Simulation summary

With r2SCAN, we obtain for ScMgGe (Pnma, #62) a unit cell volume (12 atoms) of 234.2 Å³.
With optB88-vdW, we obtain for Fe2SiO4 (Pnma) a unit cell volume of 302.7 Å³ and a number of formula units Z of 4.
Calculations on BaCa3Ag4Se2Te2F4 (I4mm, #107) with r2SCAN yield a unit cell volume of 663.8 Å³, a number of formula units Z of 2 and a volume per atom of 20.74 Å³.
Calculations on BaSrMgTeO6 (F-43m, #216) with r2SCAN yield a unit cell volume (Z = 4) of 516.8 Å³.
Calculations on K2SBr3Cl3 (Fmm2, #42) with PET-MAD-S 1.6+D3(BJ) (machine-learned potential) yield a unit cell volume of 978.6 Å³ and a number of formula units Z of 4.
Calculations on InAg7O4 (P2/m, #10) with PBE+D3(BJ) yield a unit cell volume of 219.2 Å³ and a number of formula units Z of 1.
With PBE, we obtain for AgZn2 (I4/mcm, #140) a unit cell volume (12 atoms) of 206.3 Å³.
Calculations on NaLiPb2S3 (Cm, #8) with PBEsol yield a unit cell volume (14 atoms) of 357.5 Å³.
With PBEsol, we obtain for Mg5ZrTa3 (C2/c, #15) a unit cell volume of 725.8 Å³, a number of formula units Z of 4 and a volume per atom of 20.16 Å³.
Calculations on ZrSe3 (P21/m) with rev-vdW-DF2 yield a unit cell volume (Z = 2) of 190.8 Å³.
With r2SCAN, we obtain for ZrCu2Al5 (I4/mmm, #139) a unit cell volume (16 atoms) of 240.3 Å³ and a volume per atom of 15.02 Å³.
With r²SCAN+rVV10, we obtain for V2O5 (C2, #5) a unit cell volume (70 atoms) of 803.6 Å³.
With r2SCAN, we obtain for CoB (Pnma, #62) a unit cell volume (8 atoms) of 60.40 Å³ and a volume per atom of 7.550 Å³.
With PBEsol, we obtain for V5Se4 (I4/m) a unit cell volume (18 atoms) of 276.5 Å³ and a volume per atom of 15.36 Å³.
Calculations on Hg4MnSe4Te (I-4, #82) with r2SCAN yield a unit cell volume of 592.9 Å³ and a number of atoms in the cell of 20.
Calculations on Ba4FeTaO8 (Cmmm, #65) with PBE+U yield a unit cell volume (Z = 2) of 451.4 Å³.
Calculations on Zn6SeTe5 (P3m1, #156) with HSE06 yield a unit cell volume (12 atoms) of 336.5 Å³.
Calculations on NbCu (P4/mmm) with r²SCAN-L yield a unit cell volume (Z = 1) of 29.98 Å³.
Calculations on Bi2CrO6 (I-42m, #121) with MACE-MPA-0 (machine-learned potential) yield a unit cell volume of 277.5 Å³ and a number of formula units Z of 2.
With r2SCAN, we obtain for Sc5SiSe4 (I4/m, #87) a unit cell volume of 411.3 Å³ and a number of atoms in the cell of 20.
With MACE-MPA-0 (machine-learned potential), we obtain for MoFeP (Pnma, #62) a unit cell volume (12 atoms) of 144.1 Å³.
Calculations on YTa(PO4)2(SO4) (Cc, #9) with r2SCAN yield a unit cell volume (Z = 4) of 1049 Å³.
With rVV10, we obtain for SiCl2 (Pnma, #62) a unit cell volume (12 atoms) of 324.4 Å³.
Calculations on ordered FeZn0.5Hg0.5Sb2 (P-3m1, #164) with PBEsol yield a unit cell volume of 323.0 Å³, a number of atoms in the cell of 16 and a volume per atom of 20.19 Å³.